Computed values

Q: What does r²SCAN with HSE06 band edges give for Mg_{Ga} in gallium oxide (Ga2O3) (Pbcn, No. 60) (remark: further charges may be stable)?
A: The unpaired electrons (charge +1) is 0.00, the unpaired electrons (charge 0) is 1 and the unpaired electrons (charge -1) is 0.00.

Task: estimate the r²SCAN+rVV10 with HSE06 band edges result for V_{In} in In2ZnSe2S2 (P1, No. 1) (site at 0.5 0.49 0.0, multiplicity 1, Wyckoff letter a).
Answer: unpaired electrons (charge +3) 0.00, unpaired electrons (charge +2) 1, unpaired electrons (charge +1) 0.00, unpaired electrons (charge -1) 0.00, unpaired electrons (charge -2) 1 and unpaired electrons (charge -3) 0.00

Task: estimate the r²SCAN with HSE06 band edges result for Ge vacancy in AlGeO3 (P-31m).
Answer: unpaired electrons (charge +1) 1, unpaired electrons (charge -2) 0.00 and unpaired electrons (charge -3) 1

Task: estimate the r²SCAN with HSE06 band edges result for O_{S} in FePS (P21/c, No. 14) (remark: further charges may be stable).
Answer: unpaired electrons (charge +2) 2, unpaired electrons (charge +1) 1, unpaired electrons (charge 0) 0.00 and unpaired electrons (charge -1) 1

Q: What does r²SCAN with HSE06 band edges give for W_{Ta} in bismuth tantalum oxide (Bi7Ta3O18) (P1, No. 1) (site at 0.83 0.65 0.79, multiplicity 1, Wyckoff letter a)?
A: The unpaired electrons (charge +1) is 0.00, the unpaired electrons (charge 0) is 1 and the unpaired electrons (charge -1) is 0.00.

Q: What does r²SCAN with HSE06 band edges give for Si_{V} in VCa2O4Cl (Pbcm, No. 57) (remark: further charges may be stable)?
A: The unpaired electrons (charge 0) is 1 and the unpaired electrons (charge -1) is 0.00.

Task: estimate the r²SCAN with HSE06 band edges result for O vacancy in SrVO2(SeO3)F (Pbca) (site 8c at 0.13 0.61 0.39) (remark: further charges may be stable).
Answer: unpaired electrons (charge +2) 0.00, unpaired electrons (charge +1) 1 and unpaired electrons (charge 0) 0.00

Q: What does r²SCAN with HSE06 band edges give for S vacancy in olivine-type Mg2SiS4 (Pnma) (site 8d at 0.17 0.52 0.25) (remark: further charges may be stable)?
A: The unpaired electrons (charge +2) is 0.00, the unpaired electrons (charge +1) is 1 and the unpaired electrons (charge 0) is 0.00.

Task: estimate the r²SCAN with HSE06 band edges result for Sb_{Ge} in MgGeN2 (Cm, No. 8) (site at 0.5 0 0.51, multiplicity 2, Wyckoff letter a) (remark: further charges may be stable).
Answer: unpaired electrons (charge +1) 0.00 and unpaired electrons (charge 0) 1

Q: What does r²SCAN with HSE06 band edges give for La_{Ba} in barium molybdenum oxide (BaMo3O10) (P21/c, No. 14) (remark: further charges may be stable)?
A: The unpaired electrons (charge +1) is 0.00 and the unpaired electrons (charge 0) is 1.

Task: estimate the r²SCAN with HSE06 band edges result for Mg_{i} in lithium magnesium bromide (Li2MgBr4) (Cmmm, No. 65) (remark: further charges may be stable).
Answer: unpaired electrons (charge +2) 0.00, unpaired electrons (charge +1) 1 and unpaired electrons (charge 0) 0.00

Q: What does r²SCAN with HSE06 band edges give for Al_{Zn} in zinc rhodium fluoride (ZnRhF5) (C2/c, No. 15) (remark: further charges may be stable)?
A: The unpaired electrons (charge +1) is 0.00 and the unpaired electrons (charge 0) is 1.

Q: What does r²SCAN with HSE06 band edges give for Ge_{C} in 3C-SiC (F-43m, No. 216) (remark: further charges may be stable)?
A: The unpaired electrons (charge +1) is 1 and the unpaired electrons (charge 0) is 0.00.

Task: estimate the r²SCAN with HSE06 band edges result for Mo_{i} in β-MoMgO4.
Answer: unpaired electrons (charge +5) 1, unpaired electrons (charge +4) 0.00, unpaired electrons (charge +3) 1, unpaired electrons (charge +2) 0.00, unpaired electrons (charge +1) 1 and unpaired electrons (charge 0) 2

Q: What does r²SCAN with HSE06 band edges give for V_{Ge} in BeAg2GeSe4 (I-4, No. 82) (remark: further charges may be stable)?
A: The unpaired electrons (charge +2) is 0.00, the unpaired electrons (charge +1) is 1, the unpaired electrons (charge 0) is 0.00, the unpaired electrons (charge -1) is 1, the unpaired electrons (charge -2) is 2 and the unpaired electrons (charge -3) is 1.

Q: What does r²SCAN with HSE06 band edges give for Sb on Ge's site in Cd2SnGeP4 (I-4)?
A: The unpaired electrons (charge +1) is 0.00 and the unpaired electrons (charge 0) is 1.